Computed values

Crystal	Space group	Case	Theory	Remark	Result
Ce2N2Se	P-3m1	-3% biaxial (0001) strain at constant perpendicular cell length	GGA-PBEsol	-	strain energy 33.77 meV per atom; mean in-plane normal stress in the tension-positive convention -10.45 GPa
Ba6SnO8	Fm-3m	+3% biaxial strain in the (001) plane, other dimensions held	PET-MAD-S 1.6 (machine-learned potential)	-	strain energy 19.87 meV per atom; mean in-plane normal stress in the tension-positive convention 4.699 GPa
SrAl2C2	P-3m1	under biaxial strain of +1% in the (0001) plane	LAK	-	strain energy 2.523 meV per atom; mean in-plane normal stress in the tension-positive convention 2.893 GPa
Sn4TiS4Se6	P3m1	+2.25% biaxial (0001) strain at constant perpendicular cell length	DFT-LDA	-	strain energy 10.67 meV per atom; mean in-plane normal stress in the tension-positive convention 3.153 GPa
BeZnS2	P3m1	-3% uniaxial strain along [1-100], other dimensions held	r²SCAN	-	strain energy 7.538 meV per atom; applied uniaxial stress (σ > 0 for tension) -4.606 GPa
Co3Ni2	P4/mmm	+2.25% biaxial (110) strain at constant perpendicular cell length	PET-OMat-S (machine-learned potential)	-	strain energy 13.36 meV per atom; mean in-plane normal stress in the tension-positive convention 8.427 GPa
MnNi5	P-62m	under biaxial strain of -1.5% in the (0001) plane	r²SCAN	doubtful	strain energy 6.372 meV per atom; mean in-plane normal stress in the tension-positive convention -6.473 GPa
zinc-blende BeS	-	under uniaxial strain of +2% in the [001] direction	PET-OMat-S (machine-learned potential)	-	strain energy 2.247 meV per atom; applied uniaxial stress (σ > 0 for tension) 2.504 GPa
Ca3SnF2	Cmcm	+1.6% biaxial strain in the (001) plane	PET-MAD-S 1.6 (machine-learned potential)	-	strain energy 3.051 meV per atom; mean in-plane normal stress in the tension-positive convention 1.297 GPa
CdGaSbTe	R3m	+1.5% biaxial strain in the (0001) plane	DFT-LDA	-	strain energy 3.915 meV per atom; mean in-plane normal stress in the tension-positive convention 1.336 GPa
SrCaCu2As2	P-3m1	under uniaxial strain of -1.5% in the [0001] direction	PET-OMAD-S (machine-learned potential)	-	strain energy 0.992 meV per atom; applied uniaxial stress (σ > 0 for tension) -1.029 GPa
Ru2Al3	I4/mmm	shear strain of +1.12% between the [100] and [001] directions	PET-MAD-S 1.6 (machine-learned potential)	-	strain energy 0.655 meV per atom; shear stress 1.373 GPa
cubic ZnS	-	shear strain of +6.75% between the [110] and [001] directions	r²SCAN	-	strain energy 13.93 meV per atom; shear stress 3.378 GPa
C15 ZrFe2	Fd-3m	-1.5% biaxial strain in the (001) plane	SevenNet-0 (machine-learned potential)	-	strain energy 4.165 meV per atom; mean in-plane normal stress in the tension-positive convention -3.112 GPa
ZnGa2SnO6	R3	under uniaxial strain of +2% in the [11-20] direction	PET-MAD-S 1.6 (machine-learned potential)	-	strain energy 3.080 meV per atom; applied uniaxial stress (σ > 0 for tension) 4.771 GPa
SrSiO3	Pm-3m	+3% [110] uniaxial strain, lateral dimensions fixed	TM	-	strain energy 12.18 meV per atom; applied uniaxial stress (σ > 0 for tension) 12.97 GPa